Compound; Symmetry; Method; Unit cell volume (6 atoms) [Å³]
TlCsSe; P4/nmm; r2SCAN+rVV10; 225.0